## Sb6Te7Se2 [P-3m1]
r2SCAN+D4 results
formation energy: -0.15 eV per atom

## Sc3GaO6 [R3]
RPBE results
remark: doubtful: it includes the strain energy of another functional's geometry
formation energy: -2.87 eV per atom